Calculated properties

Compound, Space group, Functional, Result
Ti₂Te₃, C2/m, PET-OMat-S (machine-learned potential), cell volume 497.5 Å³; number of atoms in the cell 20
RhRu₅, P6̄m2, PET-MAD-S 1.6 (machine-learned potential), volume of the conventional unit cell (6 atoms) 81.27 Å³
Sc₂SbTe, R3̄m, PET-MAD-S 1.6 (machine-learned potential), unit cell volume (hexagonal axes) 307.9 Å³; number of atoms in the cell 12
InTi₂N, P6₃/mmc, SG4, cell volume V (Z = 2) 112.3 Å³; volume per atom 14.03 Å³
ZnPbSeTe, Pmm2, PBE+D3(BJ), volume of the conventional unit cell 116.6 Å³; number of formula units Z 1
Gd2EuO3, Imm2, MACE-MPA-0 (machine-learned potential), conventional cell volume (Z = 2) 238.1 Å³; volume per atom 19.84 Å³
Zn₂MoO₇Te, P2₁, r²SCAN+rVV10, conventional cell volume (22 atoms) 302.3 Å³
CrMoN, P4/nmm, MACE-MPA-0 (machine-learned potential), volume of the conventional unit cell (6 atoms) 65.03 Å³; volume per atom 10.84 Å³
V₂In₃As₃, R32, DFT (PBEsol), unit cell volume (hexagonal axes) 460.3 Å³; number of formula units Z 3
Ba2CaB2O6, R-3m, DFT-LDA, "volume of the conventional unit cell (hexagonal axes, 33 atoms) 429.1 Å³; volume per atom 13.00 Å³"
ZnK₄O₂S, Cmmm, r2SCAN meta-GGA, unit-cell volume (Z = 2) 376.5 Å³
Mn₂ZnSe₄, Fd3̄m, r2SCAN meta-GGA, cell volume V 1210 Å³; number of atoms in the cell 56
Al₂Se₂ClBr, Cm, rVV10, unit cell volume 340.9 Å³; number of atoms in the cell 12; volume per atom 28.41 Å³
Sn3Pb3Si2, P3m1, DFT (PBEsol), conventional cell volume 262.4 Å³; number of formula units Z 1
NiAgPt₂Si₄, Pm, MACE-MPA-0 (machine-learned potential), conventional cell volume 119.3 Å³; number of atoms in the cell 8
GaSc₂P, Cmcm, HSE06 hybrid DFT, volume of the conventional unit cell 311.7 Å³; number of atoms in the cell 16
Tl₂K₂Rb₃CsTe₄, Pm, r²SCAN+SOC, unit cell volume 562.2 Å³; number of formula units Z 1; volume per atom 46.85 Å³
AuNaO₂, C2/m, HSE06 hybrid DFT, unit-cell volume 108.7 Å³; number of formula units Z 2
SbOF, P4₁, r²SCAN+rVV10, volume of the conventional unit cell 201.8 Å³; number of atoms in the cell 12
InAlBN3, Cm, PET-OMAD-S+D3(BJ) (machine-learned potential), unit cell volume (12 atoms) 118.9 Å³
InLiSe₂, P4̄m2, r2SCAN meta-GGA, unit-cell volume 104.6 Å³; number of atoms in the cell 4
beta-Sn, I4₁/amd, r2SCAN meta-GGA, unit-cell volume (4 atoms) 110.0 Å³
Te-I, -, HSE06+D3, volume of the conventional unit cell (3 atoms) 94.89 Å³
B2 PdCu, Pm-3m, r2SCAN meta-GGA, cell volume 26.46 Å³; number of atoms in the cell 2; volume per atom 13.23 Å³